{"compound": "magnesium iron tin fluoride MgFeSnF6", "space_group": "C2", "method": "r2SCAN+U", "volume magnetization μ_0M [T]": 0.37}
{"compound": "Rb2P2S6", "space_group": "Immm", "method": "r2SCAN+rVV10", "second-order elastic constant C44 [GPa]": 10.3, "second-order elastic constant C55 [GPa]": 5.6, "second-order elastic constant C66 [GPa]": 5.1}
{"compound": "Mg2CdZnSe4", "space_group": "Amm2", "method": "r2SCAN+rVV10", "volume [Å3/atom]": 26}
{"compound": "beta-cristobalite AlPO4", "method": "G0W0+BSE", "lowest direct exciton binding energy [eV]": 1.586, "refractive index n at 589 nm with electron-hole interaction": 1.440, "experimental value": "AlPO4 (berlinite, hexagonal, P3121): refractive index = 1.529 (at 589 nm)"}
{"compound": "Ta3Zn intermetallic", "space_group": "P4/mmm", "method": "r2SCAN", "minimum tantalum–zinc bond distance d_min [angstrom]": 2.80, "NN Ta–Ta separation [angstrom]": 2.82}
{"compound": "sodium lanthanum bismuth oxide NaLaBi2O6", "space_group": "R3", "method": "PBEsol", "theoretical minimum direct band gap [eV]": 1.056}
{"compound": "gold molybdenum oxide Au2MoO4", "space_group": "Fd-3m", "method": "r2SCAN", "effective mass of electrons [m_0]": 1.17}
{"compound": "Sr2Rh3", "space_group": "Cmce", "method": "r2SCAN", "unscreened free-carrier plasma energy ħω_p [eV]": 3.09, "lowest bare plasma energy over all polarisations [eV]": 1.27, "lowest plasmon excitation energy [eV]": 8.68, "solar absorptance α_s (opaque) [%]": 42, "daylight transmittance of a 10 nm film [%]": 28, "spectral width of the hyperbolic regime [eV]": 0.00}
{"compound": "silver nickel telluride AgNi2Te3", "space_group": "P-3m1", "method": "r2SCAN", "resistivity–mean free path product along the worst axis [×10⁻¹⁶ Ω m²]": 87.0}
{"compound": "hafnon (HfSiO4)", "system": "Hf vacancy paired with a Si-on-Hf antisite (V_Hf–Si_Hf)", "method": "HSE06", "remark": "the host may rearrange around Si_Hf–v_Hf(+3); the host may rearrange around v_Hf(+2)", "pairing energy (> 0 is attractive) for Si_Hf (q = +1) + V_Hf (q = +2) → (Si_Hf–V_Hf) (q = +3) [eV]": 1.71}
{"compound": "Nb4Sn3 intermetallic", "space_group": "I4/mmm", "method": "r2SCAN", "minimum niobium–tin bond distance d_min [angstrom]": 2.92, "NN Nb–Nb separation [angstrom]": 2.93}
{"compound": "Ba2YRu0.25Ir0.75O6", "space_group": "Fm-3m", "system": "random alloy", "method": "r2SCAN", "formation energy per atom [eV per atom]": -2.7}